Computed values

Ca2Ir2Si2B (space group C2/m) by r²SCAN => distance to the convex hull 0.0 meV/atom, E<sub>coh</sub> per atom 5.71 eV/atom, D(E<sub>F</sub>) 0.21 per eV per atom, unenhanced Sommerfeld coefficient γ 3.57 mJ/(mol K²), density ρ 7.12 g/cm^3, formation energy E<sub>f</sub> calculated with spin–orbit coupling (SOC) -0.857 eV/atom
Br<sub>8</sub>CePu<sub>3</sub> (space group C2/m, monoclinic) by r²SCAN+rVV10 => distance to the convex hull 65 meV/atom, E<sub>coh</sub> per atom 4.08 eV/atom, D(E<sub>F</sub>) 0.23 per eV per atom, unenhanced Sommerfeld coefficient γ 6.6 mJ/(mol K²), density ρ 6.36 g/cm^3, formation energy E<sub>f</sub> calculated with spin–orbit coupling (SOC) -1.738 eV/atom
HfPd9In2 (space group P4/mmm) by r²SCAN => distance to the convex hull 12 meV/atom, E<sub>coh</sub> per atom 4.64 eV/atom, D(E<sub>F</sub>) 0.45 per eV per atom, unenhanced Sommerfeld coefficient γ 12.8 mJ/(mol K²), density ρ 11.86 g/cm^3, formation energy E<sub>f</sub> calculated with spin–orbit coupling (SOC) -0.633 eV/atom
IrPd2Al8 (space group C2/m) by r²SCAN => distance to the convex hull 69 meV/atom, E<sub>coh</sub> per atom 4.58 eV/atom, D(E<sub>F</sub>) 0.23 per eV per atom, unenhanced Sommerfeld coefficient γ 5.9 mJ/(mol K²), density ρ 5.93 g/cm^3, formation energy E<sub>f</sub> calculated with spin–orbit coupling (SOC) -0.567 eV/atom
CTaV<sub>3</sub> (space group Pnma, orthorhombic) by r²SCAN => distance to the convex hull 41 meV/atom, E<sub>coh</sub> per atom 6.29 eV/atom, D(E<sub>F</sub>) 0.55 per eV per atom, unenhanced Sommerfeld coefficient γ 6.50 mJ/(mol K²), density ρ 9.47 g/cm^3, formation energy E<sub>f</sub> calculated with spin–orbit coupling (SOC) -0.370 eV/atom
Ag<sub>6</sub>Zn<sub>5</sub> (space group C2/m, monoclinic) by r²SCAN => distance to the convex hull 56 meV/atom, E<sub>coh</sub> per atom 2.22 eV/atom, D(E<sub>F</sub>) 0.25 per eV per atom, unenhanced Sommerfeld coefficient γ 6.5 mJ/(mol K²), density ρ 9.08 g/cm^3
Ir4SnSi3 (space group Pm) by r²SCAN => distance to the convex hull 105 meV/atom, E<sub>coh</sub> per atom 6.25 eV/atom, D(E<sub>F</sub>) 0.48 per eV per atom, unenhanced Sommerfeld coefficient γ 9.04 mJ/(mol K²), density ρ 12.97 g/cm^3, formation energy E<sub>f</sub> calculated with spin–orbit coupling (SOC) -0.505 eV/atom
TiFePd14 (space group P4/mmm) by r²SCAN => distance to the convex hull 26 meV/atom, E<sub>coh</sub> per atom 4.40 eV/atom, D(E<sub>F</sub>) 0.84 per eV per atom, unenhanced Sommerfeld coefficient γ 31.5 mJ/(mol K²), density ρ 11.2 g/cm^3
AlCuMg<sub>2</sub> (space group P4mm, tetragonal) by r²SCAN => distance to the convex hull 107 meV/atom, E<sub>coh</sub> per atom 2.78 eV/atom, D(E<sub>F</sub>) 0.33 per eV per atom, unenhanced Sommerfeld coefficient γ 3.08 mJ/(mol K²), density ρ 3.34 g/cm^3
Ba2CuIO6 (space group I4/mmm) by r²SCAN => distance to the convex hull 62 meV/atom, E<sub>coh</sub> per atom 4.31 eV/atom, D(E<sub>F</sub>) 0.13 per eV per atom, unenhanced Sommerfeld coefficient γ 3.0 mJ/(mol K²), density ρ 6.72 g/cm^3, formation energy E<sub>f</sub> calculated with spin–orbit coupling (SOC) -1.670 eV/atom
As<sub>2</sub>HfNbSi<sub>2</sub> (space group P4mm, tetragonal) by r²SCAN => distance to the convex hull 11 meV/atom, E<sub>coh</sub> per atom 5.34 eV/atom, D(E<sub>F</sub>) 0.25 per eV per atom, unenhanced Sommerfeld coefficient γ 3.54 mJ/(mol K²), density ρ 7.82 g/cm^3, formation energy E<sub>f</sub> calculated with spin–orbit coupling (SOC) -0.695 eV/atom
InPd<sub>2</sub>Sb (space group P-6m2, hexagonal) by r²SCAN => distance to the convex hull 32 meV/atom, E<sub>coh</sub> per atom 3.77 eV/atom, D(E<sub>F</sub>) 0.47 per eV per atom, unenhanced Sommerfeld coefficient γ 4.40 mJ/(mol K²), density ρ 9.23 g/cm^3, formation energy E<sub>f</sub> calculated with spin–orbit coupling (SOC) -0.475 eV/atom
CoIrLa<sub>2</sub> (space group Amm2, orthorhombic) by r²SCAN => distance to the convex hull 163 meV/atom, E<sub>coh</sub> per atom 5.28 eV/atom, D(E<sub>F</sub>) 0.64 per eV per atom, unenhanced Sommerfeld coefficient γ 6.08 mJ/(mol K²), density ρ 9.05 g/cm^3, formation energy E<sub>f</sub> calculated with spin–orbit coupling (SOC) -0.340 eV/atom
Pt<sub>2</sub>SrY (space group Pmn2<sub>1</sub>, orthorhombic) by r²SCAN => distance to the convex hull 7 meV/atom, E<sub>coh</sub> per atom 5.44 eV/atom, D(E<sub>F</sub>) 0.37 per eV per atom, unenhanced Sommerfeld coefficient γ 3.52 mJ/(mol K²), density ρ 9.71 g/cm^3, formation energy E<sub>f</sub> calculated with spin–orbit coupling (SOC) -1.067 eV/atom
AgNpS<sub>4</sub>Zr (space group Imma, orthorhombic) by r²SCAN => distance to the convex hull 21 meV/atom, E<sub>coh</sub> per atom 5.11 eV/atom, D(E<sub>F</sub>) 0.14 per eV per atom, unenhanced Sommerfeld coefficient γ 2.24 mJ/(mol K²), density ρ 5.51 g/cm^3, formation energy E<sub>f</sub> calculated with spin–orbit coupling (SOC) -1.552 eV/atom
Ni2Rh (space group Cmcm) by r²SCAN => distance to the convex hull 8 meV/atom, E<sub>coh</sub> per atom 4.91 eV/atom, D(E<sub>F</sub>) 0.84 per eV per atom, unenhanced Sommerfeld coefficient γ 5.91 mJ/(mol K²), density ρ 10.28 g/cm^3
CaMgSi<sub>2</sub> (space group Pnma, orthorhombic) by r²SCAN => distance to the convex hull 27 meV/atom, E<sub>coh</sub> per atom 3.65 eV/atom, D(E<sub>F</sub>) 0.19 per eV per atom, unenhanced Sommerfeld coefficient γ 1.84 mJ/(mol K²), density ρ 2.38 g/cm^3
Y3PtSi3 (space group C2/m) by r²SCAN => distance to the convex hull 9 meV/atom, E<sub>coh</sub> per atom 5.64 eV/atom, D(E<sub>F</sub>) 0.53 per eV per atom, unenhanced Sommerfeld coefficient γ 8.75 mJ/(mol K²), density ρ 6.33 g/cm^3, formation energy E<sub>f</sub> calculated with spin–orbit coupling (SOC) -1.055 eV/atom
FePd<sub>3</sub> (space group I4/mmm, tetragonal) by r²SCAN => distance to the convex hull 6 meV/atom, E<sub>coh</sub> per atom 4.39 eV/atom, D(E<sub>F</sub>) 0.46 per eV per atom, unenhanced Sommerfeld coefficient γ 4.36 mJ/(mol K²), density ρ 10.82 g/cm^3 [experiment: FePd3 (Pm-3m): Sommerfeld coefficient = 32.68 mJ/(mol K²) (atomically ordered alloy)]
BaCuGa<sub>3</sub> (space group Cmcm, orthorhombic) by r²SCAN => distance to the convex hull 42 meV/atom, E<sub>coh</sub> per atom 3.28 eV/atom, D(E<sub>F</sub>) 0.38 per eV per atom, unenhanced Sommerfeld coefficient γ 4.45 mJ/(mol K²), density ρ 6.41 g/cm^3
Pb<sub>3</sub>Th<sub>5</sub> (space group P6<sub>3</sub>/mcm, hexagonal) by r²SCAN => distance to the convex hull 30 meV/atom, E<sub>coh</sub> per atom 5.16 eV/atom, D(E<sub>F</sub>) 0.63 per eV per atom, unenhanced Sommerfeld coefficient γ 11.92 mJ/(mol K²), density ρ 11.49 g/cm^3, formation energy E<sub>f</sub> calculated with spin–orbit coupling (SOC) -0.423 eV/atom
CrHf<sub>6</sub>Te<sub>2</sub> (space group P-62m, hexagonal) by r²SCAN => distance to the convex hull 65 meV/atom, E<sub>coh</sub> per atom 5.46 eV/atom, D(E<sub>F</sub>) 0.57 per eV per atom, unenhanced Sommerfeld coefficient γ 12.06 mJ/(mol K²), density ρ 12.2 g/cm^3, formation energy E<sub>f</sub> calculated with spin–orbit coupling (SOC) -0.321 eV/atom
Cr3Al8 (space group C2/m) by r²SCAN => distance to the convex hull 40 meV/atom, E<sub>coh</sub> per atom 3.73 eV/atom, D(E<sub>F</sub>) 0.37 per eV per atom, unenhanced Sommerfeld coefficient γ 9.5 mJ/(mol K²), density ρ 3.79 g/cm^3
ordered Hf<sub>0.5</sub>Zr<sub>2</sub>Ti<sub>0.5</sub>Si<sub>2</sub> (space group P4/m, tetragonal) by r²SCAN => distance to the convex hull 15 meV/atom, E<sub>coh</sub> per atom 6.15 eV/atom, D(E<sub>F</sub>) 0.57 per eV per atom, unenhanced Sommerfeld coefficient γ 6.70 mJ/(mol K²), density ρ 6.44 g/cm^3, formation energy E<sub>f</sub> calculated with spin–orbit coupling (SOC) -0.903 eV/atom
Zn2Ga (space group Fd-3m) by r²SCAN => distance to the convex hull 139 meV/atom, E<sub>coh</sub> per atom 1.79 eV/atom, D(E<sub>F</sub>) 0.28 per eV per atom, unenhanced Sommerfeld coefficient γ 1.98 mJ/(mol K²), density ρ 6.93 g/cm^3
CuLaPd<sub>2</sub> (space group Pnma, orthorhombic) by r²SCAN => distance to the convex hull 21 meV/atom, E<sub>coh</sub> per atom 4.65 eV/atom, D(E<sub>F</sub>) 0.33 per eV per atom, unenhanced Sommerfeld coefficient γ 3.08 mJ/(mol K²), density ρ 9.22 g/cm^3
PTe<sub>2</sub>Ti<sub>2</sub> (space group R-3m, rhombohedral) by r²SCAN+rVV10 => distance to the convex hull 0.0 meV/atom, E<sub>coh</sub> per atom 4.72 eV/atom, D(E<sub>F</sub>) 0.40 per eV per atom, unenhanced Sommerfeld coefficient γ 4.70 mJ/(mol K²), density ρ 5.73 g/cm^3, formation energy E<sub>f</sub> calculated with spin–orbit coupling (SOC) -1.041 eV/atom
B<sub>4</sub>Ni<sub>2</sub>V (space group Immm, orthorhombic) by r²SCAN => distance to the convex hull 0.0 meV/atom, E<sub>coh</sub> per atom 6.01 eV/atom, D(E<sub>F</sub>) 0.50 per eV per atom, unenhanced Sommerfeld coefficient γ 8.26 mJ/(mol K²), density ρ 6.38 g/cm^3
Ag<sub>3</sub>As<sub>2</sub>O<sub>8</sub> (space group P-1, triclinic) by r²SCAN => distance to the convex hull 40 meV/atom, E<sub>coh</sub> per atom 3.62 eV/atom, D(E<sub>F</sub>) 0.16 per eV per atom, unenhanced Sommerfeld coefficient γ 4.8 mJ/(mol K²), density ρ 5.48 g/cm^3
Bi3AmS6 (space group P21/m) by r²SCAN+rVV10 => distance to the convex hull 34 meV/atom, E<sub>coh</sub> per atom 3.69 eV/atom, D(E<sub>F</sub>) 0.28 per eV per atom, unenhanced Sommerfeld coefficient γ 6.6 mJ/(mol K²), density ρ 6.97 g/cm^3, formation energy E<sub>f</sub> calculated with spin–orbit coupling (SOC) -0.735 eV/atom
LuScO2 (space group R-3m) by r²SCAN => distance to the convex hull 79 meV/atom, E<sub>coh</sub> per atom 6.65 eV/atom, D(E<sub>F</sub>) 0.18 per eV per atom, unenhanced Sommerfeld coefficient γ 1.68 mJ/(mol K²), density ρ 6.60 g/cm^3
La<sub>2</sub>Si<sub>4</sub>Y<sub>3</sub> (space group P2<sub>1</sub>/c, monoclinic) by r²SCAN => distance to the convex hull 0.0 meV/atom, E<sub>coh</sub> per atom 5.17 eV/atom, D(E<sub>F</sub>) 0.67 per eV per atom, unenhanced Sommerfeld coefficient γ 14.13 mJ/(mol K²), density ρ 4.84 g/cm^3